Formula & Space group & Method & Result \\
\hline
Co1 Fe4 Rh1 Si2 & P4̄m2 & DFT-r2SCAN & plasma frequency 4.37 eV; rms Fermi velocity 4.31 ×10⁵ m/s; resistivity times mean free path 13.5 ×10⁻¹⁶ Ω m²; lowest plasma frequency 4.36 eV; highest plasma frequency 4.40 eV; resistivity times mean free path along best axis 13.3 ×10⁻¹⁶ Ω m² \\
Cr1 Fe1 Ir2 & P4/mmm & DFT-r2SCAN & plasma frequency 4.28 eV; rms Fermi velocity 4.43 ×10⁵ m/s; resistivity times mean free path 12.6 ×10⁻¹⁶ Ω m²; lowest plasma frequency 3.82 eV; highest plasma frequency 4.49 eV; resistivity times mean free path along best axis 11.9 ×10⁻¹⁶ Ω m² \\
Ga2 In2 Mg5 Pd1 & P4/mbm & DFT-r2SCAN & plasma frequency 4.98 eV; rms Fermi velocity 7.79 ×10⁵ m/s; resistivity times mean free path 17.0 ×10⁻¹⁶ Ω m²; lowest plasma frequency 4.42 eV; highest plasma frequency 5.95 eV; resistivity times mean free path along best axis 12.7 ×10⁻¹⁶ Ω m² \\
Y5MgRh4 & P4/mmm & DFT-r2SCAN & plasma frequency 3.82 eV; rms Fermi velocity 4.67 ×10⁵ m/s; resistivity times mean free path 17.5 ×10⁻¹⁶ Ω m²; lowest plasma frequency 3.24 eV; highest plasma frequency 4.08 eV; resistivity times mean free path along best axis 15.8 ×10⁻¹⁶ Ω m² \\
Al2 Cu1 Fe1 Rh2 Ti2 & P4̄m2 & DFT-r2SCAN & plasma frequency 3.53 eV; rms Fermi velocity 3.72 ×10⁵ m/s; resistivity times mean free path 14.9 ×10⁻¹⁶ Ω m²; lowest plasma frequency 3.46 eV; highest plasma frequency 3.57 eV; resistivity times mean free path along best axis 14.8 ×10⁻¹⁶ Ω m² \\
UBi & R-3m & r2SCAN+rVV10 & plasma frequency 1.86 eV; rms Fermi velocity 4.90 ×10⁵ m/s; resistivity times mean free path 72.2 ×10⁻¹⁶ Ω m²; lowest plasma frequency 1.66 eV; highest plasma frequency 1.94 eV; resistivity times mean free path along best axis 66.1 ×10⁻¹⁶ Ω m² \\
Co1 La6 Pt2 Rh1 & R3 & DFT-r2SCAN & plasma frequency 2.25 eV; rms Fermi velocity 2.68 ×10⁵ m/s; resistivity times mean free path 28.9 ×10⁻¹⁶ Ω m²; lowest plasma frequency 2.22 eV; highest plasma frequency 2.30 eV; resistivity times mean free path along best axis 27.1 ×10⁻¹⁶ Ω m² \\
Ga3 Ge2 Rh1 Sc3 & P6̄2m & DFT-r2SCAN & plasma frequency 2.76 eV; rms Fermi velocity 4.43 ×10⁵ m/s; resistivity times mean free path 29.5 ×10⁻¹⁶ Ω m²; lowest plasma frequency 2.67 eV; highest plasma frequency 2.94 eV; resistivity times mean free path along best axis 22.7 ×10⁻¹⁶ Ω m² \\
Sc2MgAl5 & Amm2 & DFT-r2SCAN & plasma frequency 4.46 eV; rms Fermi velocity 6.51 ×10⁵ m/s; resistivity times mean free path 17.4 ×10⁻¹⁶ Ω m²; lowest plasma frequency 4.19 eV; highest plasma frequency 4.61 eV; resistivity times mean free path along best axis 14.8 ×10⁻¹⁶ Ω m² \\
Cu1 Mn1 Zn2 & P4/mmm & DFT-r2SCAN & plasma frequency 6.30 eV; rms Fermi velocity 8.01 ×10⁵ m/s; resistivity times mean free path 10.3 ×10⁻¹⁶ Ω m²; lowest plasma frequency 6.22 eV; highest plasma frequency 6.34 eV; resistivity times mean free path along best axis 9.69 ×10⁻¹⁶ Ω m² \\
B1 Dy5 Ge3 & P6₃/mcm & DFT-r2SCAN & plasma frequency 2.21 eV; rms Fermi velocity 2.40 ×10⁵ m/s; resistivity times mean free path 26.0 ×10⁻¹⁶ Ω m²; lowest plasma frequency 1.65 eV; highest plasma frequency 3.03 eV; resistivity times mean free path along best axis 13.8 ×10⁻¹⁶ Ω m² \\
Cr9 Ru4 & R3̄m & DFT-r2SCAN & plasma frequency 2.66 eV; rms Fermi velocity 2.11 ×10⁵ m/s; resistivity times mean free path 16.4 ×10⁻¹⁶ Ω m²; lowest plasma frequency 1.42 eV; highest plasma frequency 3.10 eV; resistivity times mean free path along best axis 12.4 ×10⁻¹⁶ Ω m² \\
Ca3 Rh4 Si4 & I4̄3m & DFT-r2SCAN & plasma frequency 2.51 eV; rms Fermi velocity 3.46 ×10⁵ m/s; resistivity times mean free path 28.3 ×10⁻¹⁶ Ω m² \\
Y3MgO & Pm-3m & DFT-r2SCAN & plasma frequency 3.00 eV; rms Fermi velocity 4.19 ×10⁵ m/s; resistivity times mean free path 23.2 ×10⁻¹⁶ Ω m² \\
Au4 Ba2 Ga3 Ge1 & P4̄m2 & DFT-r2SCAN & plasma frequency 4.08 eV; rms Fermi velocity 5.15 ×10⁵ m/s; resistivity times mean free path 16.9 ×10⁻¹⁶ Ω m²; lowest plasma frequency 2.62 eV; highest plasma frequency 4.65 eV; resistivity times mean free path along best axis 12.7 ×10⁻¹⁶ Ω m² \\
ZrTi2NiPd3As4 & Pm & DFT-r2SCAN & plasma frequency 1.12 eV; rms Fermi velocity 2.30 ×10⁵ m/s; resistivity times mean free path 96.3 ×10⁻¹⁶ Ω m²; lowest plasma frequency 0.89 eV; highest plasma frequency 1.36 eV; resistivity times mean free path along best axis 69.7 ×10⁻¹⁶ Ω m² \\
CaMgIn2 & Pnma & DFT-r2SCAN & plasma frequency 2.94 eV; rms Fermi velocity 4.90 ×10⁵ m/s; resistivity times mean free path 29.9 ×10⁻¹⁶ Ω m²; lowest plasma frequency 2.49 eV; highest plasma frequency 3.36 eV; resistivity times mean free path along best axis 24.7 ×10⁻¹⁶ Ω m² \\
Au2 K3 & Immm & DFT-r2SCAN & plasma frequency 2.71 eV; rms Fermi velocity 5.35 ×10⁵ m/s; resistivity times mean free path 36.4 ×10⁻¹⁶ Ω m²; lowest plasma frequency 2.32 eV; highest plasma frequency 3.13 eV; resistivity times mean free path along best axis 26.8 ×10⁻¹⁶ Ω m² \\
In3 Mg1 Sr2 & Fmmm & DFT-r2SCAN & plasma frequency 2.86 eV; rms Fermi velocity 5.19 ×10⁵ m/s; resistivity times mean free path 34.3 ×10⁻¹⁶ Ω m²; lowest plasma frequency 2.29 eV; highest plasma frequency 3.35 eV; resistivity times mean free path along best axis 28.0 ×10⁻¹⁶ Ω m² \\
Cu1 La1 Si1 & P6̄m2 & DFT-r2SCAN & plasma frequency 2.63 eV; rms Fermi velocity 3.31 ×10⁵ m/s; resistivity times mean free path 28.4 ×10⁻¹⁶ Ω m²; lowest plasma frequency 1.75 eV; highest plasma frequency 2.97 eV; resistivity times mean free path along best axis 24.7 ×10⁻¹⁶ Ω m² \\
La2 Rh1 Ru3 Si4 & P4̄m2 & DFT-r2SCAN & plasma frequency 3.88 eV; rms Fermi velocity 4.90 ×10⁵ m/s; resistivity times mean free path 18.0 ×10⁻¹⁶ Ω m²; lowest plasma frequency 3.14 eV; highest plasma frequency 5.05 eV; resistivity times mean free path along best axis 12.5 ×10⁻¹⁶ Ω m² \\
K1 O5 S2 Ti2 Y2 & P4/mmm & DFT-r2SCAN & plasma frequency 1.36 eV; rms Fermi velocity 2.47 ×10⁵ m/s; resistivity times mean free path 66.8 ×10⁻¹⁶ Ω m²; lowest plasma frequency 0.02 eV; highest plasma frequency 1.67 eV; resistivity times mean free path along best axis 44.5 ×10⁻¹⁶ Ω m² \\
MnNiP4 & P2/m & DFT-r2SCAN & plasma frequency 2.50 eV; rms Fermi velocity 5.53 ×10⁵ m/s; resistivity times mean free path 44.3 ×10⁻¹⁶ Ω m²; lowest plasma frequency 1.13 eV; highest plasma frequency 3.68 eV; resistivity times mean free path along best axis 20.8 ×10⁻¹⁶ Ω m² \\
Bi2 Ca2 Zn1 & Ibam & r2SCAN+rVV10 & plasma frequency 0.95 eV; rms Fermi velocity 3.93 ×10⁵ m/s; resistivity times mean free path 218 ×10⁻¹⁶ Ω m²; lowest plasma frequency 0.91 eV; highest plasma frequency 1.02 eV; resistivity times mean free path along best axis 194 ×10⁻¹⁶ Ω m² \\
Mn6 Ni16 P7 & Fm3̄m & DFT-r2SCAN & plasma frequency 1.33 eV; rms Fermi velocity 1.88 ×10⁵ m/s; resistivity times mean free path 58.3 ×10⁻¹⁶ Ω m² \\
RhZn2 & I41/amd & DFT-r2SCAN & plasma frequency 4.36 eV; rms Fermi velocity 5.32 ×10⁵ m/s; resistivity times mean free path 15.0 ×10⁻¹⁶ Ω m²; lowest plasma frequency 2.90 eV; highest plasma frequency 4.93 eV; resistivity times mean free path along best axis 12.1 ×10⁻¹⁶ Ω m² \\
Al2 Ru1 & I4/mmm & DFT-r2SCAN & plasma frequency 0.59 eV; rms Fermi velocity 2.42 ×10⁵ m/s; resistivity times mean free path 400 ×10⁻¹⁶ Ω m²; lowest plasma frequency 0.53 eV; highest plasma frequency 0.70 eV; resistivity times mean free path along best axis 323 ×10⁻¹⁶ Ω m² \\
BaAcMnO4 & I4mm & r2SCAN+U & plasma frequency 1.96 eV; rms Fermi velocity 4.19 ×10⁵ m/s; resistivity times mean free path 58.7 ×10⁻¹⁶ Ω m²; lowest plasma frequency 0.42 eV; highest plasma frequency 2.38 eV; resistivity times mean free path along best axis 40.0 ×10⁻¹⁶ Ω m² \\
Co1 Sn1 V6 & Pm3̄ & DFT-r2SCAN & plasma frequency 2.18 eV; rms Fermi velocity 1.48 ×10⁵ m/s; resistivity times mean free path 17.9 ×10⁻¹⁶ Ω m² \\
As3 In1 Zn4 & R3̄m & DFT-r2SCAN & plasma frequency 2.38 eV; rms Fermi velocity 6.46 ×10⁵ m/s; resistivity times mean free path 58.0 ×10⁻¹⁶ Ω m²; lowest plasma frequency 2.03 eV; highest plasma frequency 2.95 eV; resistivity times mean free path along best axis 40.2 ×10⁻¹⁶ Ω m² \\
Ba2 Cd1 Ga7 & P4̄m2 & DFT-r2SCAN & plasma frequency 3.92 eV; rms Fermi velocity 7.26 ×10⁵ m/s; resistivity times mean free path 24.7 ×10⁻¹⁶ Ω m²; lowest plasma frequency 2.67 eV; highest plasma frequency 4.41 eV; resistivity times mean free path along best axis 20.1 ×10⁻¹⁶ Ω m² \\
Mg1 Sc1 Zn2 & Fm3̄m & DFT-r2SCAN & plasma frequency 5.70 eV; rms Fermi velocity 8.24 ×10⁵ m/s; resistivity times mean free path 12.6 ×10⁻¹⁶ Ω m² \\